Calculated properties

MnFe2Sn3 in Cmmm by DFT-r2SCAN => net magnetic moment 1.26 μB/atom
SrPbIn2I6 in R3 by r2SCAN+rVV10 => field gradient Vzz (Sr) 1.02 ×10²¹ V/m², field gradient's asymmetry (Sr) 0.00, quadrupole coupling size (Sr) 7.49 MHz, highest NQR line (Sr) 1.25 MHz, field gradient Vzz (Pb) 1.46 ×10²¹ V/m², field gradient's asymmetry (Pb) 0.00
Mg2Si2AsP3 in C2 by derived from HSE06 and from an estimate of the branch point (r2SCAN) => shifted height of the branch point above the conduction-band bottom -1.037 eV
N2TeSe2 in C2/m by r2SCAN+rVV10 and r2SCAN => electron Frohlich coupling 1.31, electron polaron binding 25 meV, electron polaron mass 0.28 m_e, mean longitudinal polar phonon 20 meV
CsNaTiO3 in Cmcm, fluorine substituting for oxygen, 8e (0.29, 0, 0), under optimal growth conditions for forming this defect by r2SCAN with HSE06 band edges => formation energy with Fermi level in mid gap -0.53 eV
cubic ZnS(110)/SnNb2O6(100) by r2SCAN+rVV10 with HSE06 band edges => valence offset (film less substrate) 0.237 eV, conduction offset (film less substrate) 1.16 eV
LaScO3 in I4/mcm by DFT-r2SCAN (remark: has imaginary modes) => most imaginary phonon frequency -158 cm-1, highest phonon frequency 745 cm-1, highest longitudinal phonon frequency at gamma 745 cm-1
SrCuSF in P4/nmm, Cl on S's site by DD-RSH-CAM => transition level above valence band (+1/-1) 2.94 eV, transition level below conduction band (+1/-1) 0.99 eV
SrIn2(P2O7)2 in C2/c by DFT-r2SCAN => gap slope with pressure 55.1 meV/GPa, theoretical gap slope with log volume -4.55 eV, theoretical least direct gap slope with log volume -5.65 eV, hydrostatic bulk modulus 82.6 GPa
Sr2Ir3In5 in Cmc21 by DFT-r2SCAN => states at the Fermi level per eV per atom of its element (Sr 4d) 0.33, states at the Fermi level per eV per atom of its element (Ir 5d) 0.53, states at the Fermi level per eV per atom of its element (In 5s) 0.055, states at the Fermi level per eV per atom of its element (In 5p) 0.37
Y2Sb2O in C2/m by r2SCAN+rVV10 => nearest neighbours (Y–O) 2.19 Å, nearest neighbours (Sb–Sb) 2.90 Å
Zn2Ga4Al5 in P-1 by DFT-r2SCAN => elastic constant (C45) -1.1 GPa, elastic constant (C46) 0.9 GPa, elastic constant (C56) 4.9 GPa
Cu3BrCl3 in P63/m by r2SCAN+U+rVV10 => field gradient Vzz (Cu) -0.89 ×10²¹ V/m², field gradient's asymmetry (Cu) 0.38, quadrupole coupling size (Cu) 4.71 MHz, highest NQR line (Cu) 2.41 MHz, field gradient Vzz (Br) -21.1 ×10²¹ V/m², field gradient's asymmetry (Br) 0.00
Ca4Pb3Sn in P4/mmm, partner: GaN(10-10) by r2SCAN+rVV10 => work of adhesion to GaN(10−10) by r2SCAN+rVV10 2.02 J/m²
amorphous C38H31Si31 at 2.325 g/cm³ by r2SCAN+rVV10 (remark: a learned potential made the glass; this method failed its lab check; its conductivities tend to be low) => Allen-Feldman thermal conductivity at 300 K 0.992 W/(m K), thermal diffusivity at 300 K 0.500 mm²/s
Sc2Bi2Sb2Te9 in Cm by r2SCAN+D3(BJ) => lattice constant a 21.07 Å, lattice constant b 4.236 Å, lattice constant c 14.43 Å, density 6.393 g/cm³, mean distance to the nearest neighbour 2.942 Å, β of the conventional cell 129.9 °
LaScGe2 in Pnma by DFT-r2SCAN => mean Bader basin volume (La) 24.0 Å³, mean Bader basin volume (Sc) 13.8 Å³, mean Bader basin volume (Ge) 27.9 Å³
La8Co2C in C2/m by DFT-r2SCAN => site moments (Co) -0.06 μB, site moments (C) -0.04 μB
Ba2Cd2Sb3 (001) surface in C2/m, Ba termination above Sb by r2SCAN+rVV10 => surface energy 0.72 J/m2
Ti3MoRu4 in P4/mmm by PET-OMat-S (machine-learned potential) => bulk modulus 221 GPa
Sr2Bi2Te5 in P-3m1, 600 K by r2SCAN+rVV10 => cubic forces at classical thermal displacements percent of harmonic 30, four phonon percent of heat carrying phonons scattering 14, tunnelling percent of conductivity 20
Ca2ScRhO6 in P21/c by DFT-r2SCAN => log moment slope with log volume 0.08, hydrostatic bulk modulus 167 GPa
Ta6CrAl in Pm-3 by r2SCAN + SOC => orbital moments (spins along a, Ta) -0.021 μB, orbital moments (spins along a, Cr) -0.109 μB, orbital moments (spins along a, Al) 0.003 μB
BaPdPtSb2 in I4/mmm by r2SCAN+rVV10 => electrons per atom (filled shells, Sb 5s) 1.7, band centre from the Fermi level (filled shells, Sb 5s) -9.67 eV, electrons per atom (filled shells, Sb 5p) 3.7, band centre from the Fermi level (filled shells, Sb 5p) -3.45 eV
La2Ni2Si in Immm by DFT-r2SCAN => nearest neighbours (Ni–Si) 2.42 Å, nearest neighbours (La–Ni) 3.02 Å
BaLu2O4 in Fd-3m by LAK => mean electron effective mass 0.40 m_e
RuOsP4 in P2/m by DFT-r2SCAN => gap slope with pressure 1.4 meV/GPa, theoretical gap slope with log volume -0.29 eV, theoretical least direct gap slope with log volume -1.55 eV, hydrostatic bulk modulus 208 GPa
AgInGeTe4 in I-4 by DFT (LDA) (remark: doubtful: it includes the strain energy of another functional's geometry) => formation energy -0.08 eV/atom
CaBiNiO(PO4)2 in Pnma by r2SCAN+U => formation energy -2.24 eV/atom
C12H12Cu2N8 in P21/c by r2SCAN+rVV10 => layer spacing in the crystal 2.89 Å, shortest contact between layers 2.36 Å
TiTa3Mo2 in P4/mmm by DFT-r2SCAN => volume 17.0 Å³/atom
CdZnTe2 in R3m, tellurium-site vacancy, 3a site (0, 0, 0.62), most favorable growth conditions for the defect by r2SCAN+rVV10 with HSE06 band edges => formation energy with Fermi level in mid gap 1.14 eV